DFT results

formula  symmetry  functional  result
monoclinic nickel pyrovanadate  No. 14  r2SCAN+U  elastic shear modulus 58.5 GPa; modulus of elasticity 150 GPa; Poisson's ratio σ 0.28; ρ_calc 4.40 g cm⁻³; bulk modulus −V(∂P/∂V) 115 GPa; universal elastic anisotropy index 0.09
V5P3N  P63/mcm  r2SCAN  elastic shear modulus 105 GPa; modulus of elasticity 267 GPa; Poisson's ratio σ 0.28; ρ_calc 5.86 g cm⁻³; bulk modulus −V(∂P/∂V) 200 GPa; universal elastic anisotropy index 0.23
Ca2Pd2Zn  Immm  r2SCAN  elastic shear modulus 29.0 GPa; modulus of elasticity 76.3 GPa; Poisson's ratio σ 0.31; ρ_calc 5.61 g cm⁻³; bulk modulus −V(∂P/∂V) 67.3 GPa; universal elastic anisotropy index 0.45
tetragonal MgCdIn2  No. 139  r2SCAN+rVV10  elastic shear modulus 10 GPa; modulus of elasticity 28 GPa
tetragonal NiAu2Zn5  No. 139  r2SCAN  elastic shear modulus 27.2 GPa; modulus of elasticity 76.3 GPa; Poisson's ratio σ 0.40; ρ_calc 11.4 g cm⁻³; bulk modulus −V(∂P/∂V) 128 GPa; universal elastic anisotropy index 15
rhombohedral Pr2Zn17  No. 166  r2SCAN  elastic shear modulus 62.3 GPa; modulus of elasticity 152 GPa; Poisson's ratio σ 0.22; ρ_calc 7.61 g cm⁻³; bulk modulus −V(∂P/∂V) 90.7 GPa; universal elastic anisotropy index 0.03
orthorhombic MnCo6Al5  No. 65  r2SCAN  elastic shear modulus 114 GPa; modulus of elasticity 282 GPa; Poisson's ratio σ 0.24; ρ_calc 6.58 g cm⁻³; bulk modulus −V(∂P/∂V) 178 GPa; universal elastic anisotropy index 0.98
triclinic C10H24AlN3  No. 2  r2SCAN+rVV10  elastic shear modulus 5.6 GPa; modulus of elasticity 14.5 GPa; Poisson's ratio σ 0.30; ρ_calc 1.20 g cm⁻³; bulk modulus −V(∂P/∂V) 11.4 GPa; universal elastic anisotropy index 1.9